Computed values

We ran r2SCAN on Y2Mg3Ag (Pmm2) and found that its energy above the hull (EAH) is 87 meV per atom, its cohesive energy (E_coh) is 2.82 eV/atom, its density of states at the Fermi level is 0.85 per eV per atom, its γ_bare is 12.06 mJ/(mol K²) and its ρ_calc is 3.98 g/cc. We ran r2SCAN on Ti6PdCu (Pm-3) and found that its lowest optical phonon frequency at Γ (imaginary shown as negative) is 141.3 cm-1, its directionally averaged linear coefficient of thermal expansion (CTE) at 300 K is 9.600 ppm/K, its mean Gruneisen parameter ⟨γ⟩ (300 K) is 1.552, its isobaric heat capacity Cp at T = 300 K is 196.00 J/(mol K) and its entropy at 298.15 K is 252.08 J/(mol K). We ran r2SCAN on K (Im-3m) and found that its 50 K vibrational entropy is 19.6 J/(mol K), its 100 K vibrational entropy is 35.1 J/(mol K), its 200 K vibrational entropy is 51.9 J/(mol K), its 298 K vibrational entropy is 61.8 J/(mol K), its 600 K vibrational entropy is 79.2 J/(mol K) and its 1000 K vibrational entropy is 91.9 J/(mol K). In experiments on it, the standard entropy is 15.2 cal/(mol K) (298 K, heat capacity integration). We ran r2SCAN on PtTi2N (R-3m) and found that its energy above the hull (EAH) is 78 meV per atom, its cohesive energy (E_coh) is 6.36 eV/atom, its density of states at the Fermi level is 0.52 per eV per atom, its γ_bare is 4.92 mJ/(mol K²), its ρ_calc is 9.99 g/cc and its formation energy with SOC is -1.392 eV/atom. When the (010) surface of Mo2Co3Si4 (Imm2) (17.3 Å film) is calculated with PBEsol+DMFT, the linear specific heat coefficient γ is 8.973 mJ/(mol K²). We ran PBEsol+DMFT on Rh3Ti (P63/mmc) and found that its linear specific heat coefficient γ is 8.696 mJ/(mol K²). As measured, Rh3Ti (Pm-3m) has a Sommerfeld coefficient of 11.4 mJ/(mol K²) (low-temperature specific heat). When Zn2Y6S3 (C2/m) is calculated with r2SCAN, the energy above the hull (EAH) is 91 meV per atom, the cohesive energy (E_coh) is 4.63 eV/atom, the density of states at the Fermi level is 0.61 per eV per atom, the γ_bare is 15.7 mJ/(mol K²) and the ρ_calc is 4.73 g/cc. When Sc2AgZn (Pmma) is calculated with r2SCAN, the energy above the hull (EAH) is 2 meV per atom, the cohesive energy (E_coh) is 3.44 eV/atom, the density of states at the Fermi level is 0.64 per eV per atom, the γ_bare is 6.08 mJ/(mol K²) and the ρ_calc is 5.69 g/cc. When Si3CO8 (C2) is calculated with PBEsol, the direction-averaged optical dielectric constant is 2.592, the directionally averaged linear coefficient of thermal expansion (CTE) at 300 K is 12.80 ppm/K, the mean Gruneisen parameter ⟨γ⟩ (300 K) is 0.607, the isobaric heat capacity Cp at T = 300 K is 171.8 J/(mol K), the entropy at 298.15 K is 159.1 J/(mol K) and the long-wavelength index of refraction (isotropic average) is 1.610. We ran PBEsol+DMFT on BiPd4InSb2 (Cm) (chemically ordered, Imm2) and found that its linear specific heat coefficient γ is 7.280 mJ/(mol K²). When SrMn2(PO4)2 (R-3) is calculated with r2SCAN+U, the CV,m at 50 K is 43 J/(mol K), the CV,m at 100 K is 105 J/(mol K), the CV,m at 200 K is 181 J/(mol K), the CV,m at 298 K is 225 J/(mol K), the CV,m at 600 K is 286 J/(mol K) and the CV,m at 1000 K is 309 J/(mol K). We ran PBEsol+DMFT on Ni2Zr (I4/mmm) and found that its linear specific heat coefficient γ is 6.726 mJ/(mol K²). We ran r2SCAN on VZrAs (I4/mmm) and found that its energy above the hull (EAH) is 0.0 meV per atom, its cohesive energy (E_coh) is 5.39 eV/atom, its density of states at the Fermi level is 0.52 per eV per atom, its γ_bare is 3.66 mJ/(mol K²) and its ρ_calc is 7.14 g/cc. We ran r2SCAN on Ba2CmTiO6 (Fm-3m) and found that its energy above the hull (EAH) is 47 meV per atom, its cohesive energy (E_coh) is 6.14 eV/atom, its density of states at the Fermi level is 0.35 per eV per atom, its γ_bare is 1.01 ×10⁻⁴ k_B/K per atom, its ρ_calc is 7.49 g/cc and its net magnetic moment is 6 μB per formula unit. When Ga4CuIr3Y2 (P-4m2) is calculated with r2SCAN, the energy above the hull (EAH) is 61 meV per atom, the cohesive energy (E_coh) is 5.19 eV/atom, the density of states at the Fermi level is 0.53 per eV per atom, the γ_bare is 12.5 mJ/(mol K²), the ρ_calc is 10.34 g/cc and the formation energy with SOC is -0.697 eV/atom. We ran r2SCAN on MoRh6Sn (P4/mmm) and found that its energy above the hull (EAH) is 0.0 meV per atom, its cohesive energy (E_coh) is 5.50 eV/atom, its density of states at the Fermi level is 0.54 per eV per atom, its γ_bare is 10.24 mJ/(mol K²), its ρ_calc is 11.87 g/cc and its formation energy with SOC is -0.300 eV/atom. When MgAl2SiN4 (Cmc21) is calculated with r2SCAN, harmonic, the vib. entropy (298 K, r2SCAN) is 81.6 J/(mol K), the highest zone-centre mode frequency from r²SCAN, neglecting LO–TO splitting is 840 cm-1, the wavenumber of the largest imaginary mode at the r²SCAN level (written as negative, 0 if absent) is 0 cm-1, the min. optical phonon freq. at Γ (DFT-r2SCAN, neg. if imag.) is 222 cm-1, the mean phonon wavenumber at the r²SCAN level is 531 cm-1 and the r2SCAN ZPE is 98.8 meV per atom. We ran r2SCAN on Au12Y2Si7 (P-3) and found that its energy above the hull (EAH) is 100 meV per atom, its cohesive energy (E_coh) is 4.13 eV/atom, its density of states at the Fermi level is 0.29 per eV per atom, its γ_bare is 14.5 mJ/(mol K²), its ρ_calc is 11.99 g/cc and its formation energy with SOC is -0.243 eV/atom. When Ag2BeGeSe4 (I-4) is calculated with r2SCAN, the 50 K vibrational entropy is 55.2 J/(mol K), the 100 K vibrational entropy is 126.4 J/(mol K), the 200 K vibrational entropy is 231.2 J/(mol K), the 298 K vibrational entropy is 302.4 J/(mol K), the 600 K vibrational entropy is 435.2 J/(mol K) and the 1000 K vibrational entropy is 536.0 J/(mol K). We ran PBEsol+DMFT on Zr8Rh (I4/mmm) and found that its linear specific heat coefficient γ is 32.004 mJ/(mol K²). When Th2CmO6 (P-3m1) is calculated with r2SCAN, the energy above the hull (EAH) is 16 meV per atom, the cohesive energy (E_coh) is 7.42 eV/atom, the density of states at the Fermi level is 0.19 per eV per atom, the γ_bare is 0.55 ×10⁻⁴ k_B/K per atom, the ρ_calc is 10.48 g/cc and the net magnetic moment is 6 μB per formula unit. When Ti4O (Pm-3m) (on the lattice of Zr4O) is calculated with PBEsol+DMFT, the linear specific heat coefficient γ is 16.970 mJ/(mol K²). When Ti3Te4 (P63/m) is calculated with r2SCAN+rVV10, the energy above the hull (EAH) is 12 meV per atom, the cohesive energy (E_coh) is 4.40 eV/atom, the density of states at the Fermi level is 0.42 per eV per atom, the γ_bare is 7.00 mJ/(mol K²), the ρ_calc is 5.85 g/cc and the formation energy with SOC is -0.856 eV/atom. When Ti4Mo (I4/m) is calculated with PBEsol+DMFT, the linear specific heat coefficient γ is 23.585 mJ/(mol K²). In experiments on Ti0.8Mo0.2 (alloy, Im-3m), the Sommerfeld coefficient is 7.1 mJ/(mol K²) (quenched, nominal composition, low-temperature specific heat).